Computed values

According to r²SCAN+rVV10, the antifluorite Ir₂P(110)/orthorhombic Ag₂GeO₃(001) interface (remark: this method failed a lab check: work of separation) has a separation work of 2.04 J/m2.
At the r²SCAN shifted to the HSE06 gap level, hafnium monosulfide (I4₁md) shows an index of refraction at 589 nm for light polarized perpendicular to the c-axis of 3.36 and an index of refraction for c-polarized light (589 nm) of 3.75.
At the r²SCAN+rVV10 level, CsDyO₈W₂ (Pccm) shows a density of 6.93 g/cm³ and a signed distance to the hull of all other phases (positive above) of 18 meV atom⁻¹.
According to r²SCAN+rVV10, C14H14BrNO (P-1) has a 2p orbital population per C atom (occupied states) of 2.8, a centre of gravity of the occupied C 2p states with respect to the top of the valence band of -5.16 eV, a 1s orbital population per H atom (occupied states) of 0.6, a centre of gravity of the occupied H 1s states with respect to the top of the valence band of -5.89 eV, a 2p orbital population per O atom (occupied states) of 5.0 and a centre of gravity of the occupied O 2p states with respect to the top of the valence band of -3.59 eV.
At the r²SCAN level, Co₂Sc₂Sn (Immm) shows a main component Vzz of the EFG tensor at Sc of -1.78 ×10²¹ V/m², a η of the EFG at Sc of 0.92, a Sc quadrupolar coupling constant CQ (absolute value) of 9.48 MHz, a highest Sc NQR frequency of 1.85 MHz, a main component Vzz of the EFG tensor at Co of 2.73 ×10²¹ V/m² and a η of the EFG at Co of 0.59.
At the r²SCAN level, Ag migration by the interstitial mechanism in BN (hexagonal, charge +1) (remark: this method missed its lab check) shows a migration energy within the (0 0 1) plane of 0.02 eV.
At the HSE level, potassium aurate(III) (Pmmm) shows an ion-clamped dielectric constant of 4.00, a real part of the refractive index of 2.00, a double refraction of 0.749, a sub-bandgap reflectance of 0.111 and a clamped-ion polarisability of 7.58 Å³ per formula unit.
At the vdW-DF3-opt1 level, SSeSi (I2₁2₁2₁) (remark: doubtful: it includes the strain energy of another functional's geometry) shows an enthalpy of mixing ΔH_mix from the I4̄2d end members SiS₂ and SiSe₂ of 6.760 meV atom⁻¹.
According to HSE, Cu2Ru3O8 (C2/m) has a computed VBM–CBM gap of 1.36 eV.
According to r²SCAN, Ca₂InSn₂ (P4/mbm) has a DOS at EF with SOC of 0.44 per eV per atom.
According to r²SCAN+rVV10, GeTe₃Tl₂ (Pnma) has a 5s orbital population per Te atom (occupied states) of 1.8, a centre of gravity of the occupied Te 5s states with respect to the top of the valence band of -10.89 eV, a 5p orbital population per Te atom (occupied states) of 4.2 and a centre of gravity of the occupied Te 5p states with respect to the top of the valence band of -2.38 eV.
According to r²SCAN with HSE06 band edges, a Nd_Sc center in scandium tellurate (P4₂/mnm) (remark: 4f levels left out) has a donor level (0/1+) above Ev of 0.46 eV, a donor level (0/1+) below Ec of 3.89 eV, a transition level (2-/0) above Ev of 3.50 eV and a transition level (2-/0) below Ec of 0.84 eV.
At the r²SCAN level, ruthenium monoboride (Immm) shows a formation energy from the elements of -0.35 eV atom⁻¹.
At the r²SCAN level, Bi₂KO₅Rb₃ (Cm) shows an average Bader volume per Rb atom of 27.2 Å^3, an average Bader volume per K atom of 20.7 Å^3, an average Bader volume per Bi atom of 30.3 Å^3 and an average Bader volume per O atom of 19.6 Å^3.
According to r²SCAN+rVV10, Al₂BaSe₂Te₂ (Cccm) (T/K = 600) has a median phonon group velocity (heat-carrying modes, κ_max direction) of 1.3 km s⁻¹ and a median relaxation time of heat-carrying phonons along the highest-κ direction of 3.7 ps.
According to r²SCAN+rVV10, Ca₅PbSe₆ (C2/m) has a computed VBM–CBM gap of 2.66 eV.
At the r²SCAN level, Y4ScSb5 (I4/m) shows a lattice parameter a of 9.715 Å, a unit-cell parameter c of 6.158 Å, a density of 5.769 g/cm³, an average nearest-neighbour interatomic distance of 3.031 Å and a shortest interatomic contact of 2.993 Å.
At the revPBE, Reuss's bound, as under hydrostatic pressure level, titanite-type CaO₅Si₂ (C2/c) shows a bulk elastic modulus of 147 GPa. Measurements on it find a bulk modulus of 178.2 GPa (titanite structure, A2/a, isothermal, high-pressure phase, K' fixed at 4, high-pressure X-ray diffraction).
According to r²SCAN, YbZn₂ (Imma) has a G-modulus of 29.5 GPa, a modulus of elasticity of 76.1 GPa, a Poisson ratio (ν) of 0.29, a density of 8.58 g/cm³, a modulus of hydrostatic compression of 59.6 GPa and a universal anisotropy index A^U of 0.38.
At the HSE level, Hᵢ-Li_Ga in monoclinic gallium sesquioxide shows a net spin moment at charge +1 of 2 Bohr magnetons, a net spin moment at charge 0 of 1 Bohr magnetons and a net spin moment at charge -1 of 0 Bohr magnetons.
At the r²SCAN+U level, Mn(PO4)F (P-1) (at 300 K) shows a lattice thermal conductivity along the a axis within a single 100 nm grain of 7.9 W m⁻¹ K⁻¹, a b-axis lattice thermal conductivity of a single 100 nm grain of 8.3 W m⁻¹ K⁻¹ and a κL ∥ c (within one 100 nm grain) of 8.9 W m⁻¹ K⁻¹.
At the r²SCAN level, Be2SnSiP4 (I-4) (at 300 K) shows a phonon frequency below which 50% of the heat is carried for a grain size of 100 nm of 105 1/cm and a phonon frequency below which 90% of the heat is carried for a grain size of 100 nm of 250 1/cm.
At the r²SCAN level, Ir₂ScY (Fm3̄m) shows an Y 4d contribution to N(EF) in states per eV per Y atom of 0.12, a Sc 3d contribution to N(EF) in states per eV per Sc atom of 0.13 and an Ir 5d contribution to N(EF) in states per eV per Ir atom of 0.43.
According to r²SCAN, BaCa2Si3O9 (P-1) has a distance between the nearest silicon and oxygen atoms of 1.58 Å, a distance between the nearest calcium and oxygen atoms of 2.31 Å and a distance between the nearest barium and oxygen atoms of 2.55 Å.